Calculated properties

- SrAu₄Ga₈Si (P4mm, no. 99): r²SCAN field gradient Vzz (Sr) 4.42 ×10²¹ V/m², field gradient's asymmetry (Sr) 0.00, quadrupole coupling size (Sr) 32.6 MHz, highest NQR line (Sr) 5.43 MHz, field gradient Vzz (Si) -1.93 ×10²¹ V/m², field gradient's asymmetry (Si) 0.00
- Na₂NiPdF₈ (Cmmm, no. 65): r2SCAN+U field gradient Vzz (Na) 1.17 ×10²¹ V/m², field gradient's asymmetry (Na) 0.59, quadrupole coupling size (Na) 2.95 MHz, highest NQR line (Na) 1.56 MHz, field gradient Vzz (Ni) -14.8 ×10²¹ V/m², field gradient's asymmetry (Ni) 0.05
- Rb₂AgPS₄ (P1̄, no. 2): r2SCAN+rVV10 rms displacement along one axis at 298 K (Rb) 0.173 Å, rms displacement along one axis at 298 K (Ag) 0.175 Å, rms displacement along one axis at 298 K (P) 0.120 Å, rms displacement along one axis at 298 K (S) 0.142 Å
- MoVS₃Se (Pmm2, no. 25), Bi-for-S substitution (Bi_S) (site 2 of 3), 1/12 substitution: r²SCAN (remark: doubtful: it includes the strain energy of another functional's geometry) substitution energy 2.06 eV
- Cs2PbCuF6 (I4/mmm): r2SCAN+U energy above hull 19 meV/atom, density 5.91 g/cm³, formation energy with spin-orbit coupling -2.514 eV/atom
- Cs₃Ag₃Sb₂ (R3̄m, no. 166): r2SCAN+rVV10 shifted to the HSE06 gap refractive index at long wavelengths 2.70, electronic permittivity 7.31, refractive index at 589 nm 3.44, birefringence at long wavelengths 0.071, birefringence at 589 nm 0.179, onset of direct absorption at 1 per μm 2.00 eV
- CdGaSbTe (R3m, no. 160), mobile electrons: r2SCAN + spin-orbit coupling (remark: The undoped crystal's own electrons and holes change the coefficient by 10 μV/K or more up to 10¹⁸ per cm³ at 600 K and up to 10¹⁸ at 900 K, and the second set's often at heavier doping and lower temperature too. Those values hang on the gap, and on giving electrons and holes the same relaxation time. r2SCAN usually makes a gap too narrow. HSE06 gives these bands a gap of 0.41 eV) Seebeck coefficient at 300 K (doping 1e+18 per cm³) -97 μV/K, Seebeck coefficient at 300 K (doping 1e+19 per cm³) -45 μV/K
- Sn₂AsP (Amm2, no. 38): r²SCAN calculated band gap with spin-orbit coupling 0.00 eV
- TlCuRhBr₆ (C2, no. 5): r2SCAN+rVV10 electron effective mass 8.80 electron masses
- molybdenum trioxide (Pc, no. 7), calculated at 600 K: r²SCAN frequency below which heat is carried (50%) 88 cm-1, frequency below which heat is carried (90%) 370 cm-1
- Zn3Ni2Mn4O12 (C2/c): r2SCAN+U site moments (Ni) -1.66 μB
- Bi3TiNbO9 (P21): r2SCAN shifted to the HSE06 gap + spin-orbit coupling onset of direct absorption at 1 per μm 3.96 eV, calculated onset above band gap 0.24 eV, onset of direct absorption at 10 per μm 4.46 eV, direct absorption at 589 nm 0.00 per μm, efficiency of an ideal solar cell 0.5 μm thick by direct absorption 0.1 %
- Ba3SrSb2O9 (P-1), at 300 K: r²SCAN frequency below which heat is carried in 100 nm grains (50%) 64 cm-1, frequency below which heat is carried in 100 nm grains (90%) 425 cm-1
- ScPd₄Al₃ (R3̄m, no. 166): r²SCAN (remark: metallic, and in good metals electrons carry most of the heat) bulk over shear modulus 3.35, longitudinal sound speed 5.25 km/s, transverse sound speed 2.43 km/s, mean sound speed 2.74 km/s, Debye temperature 329 K, minimum lattice thermal conductivity 0.92 W/(m K)
- 2H-tungsten diselenide, Cr-for-W substitution (Cr_W), defect formation energy minimized over growth conditions: r2SCAN+rVV10 with HSE06 band edges formation energy with Fermi level in mid gap 0.87 eV
- MgGa₂SnAs₄ (I4̄2m, no. 121), Mg-on-Ga antisite (Mg_Ga), defect formation energy minimized over growth conditions: r2SCAN+rVV10 with HSE06 band edges formation energy with Fermi level at valence band top (charge 0) 0.87 eV, formation energy with Fermi level at valence band top (charge -1) 0.90 eV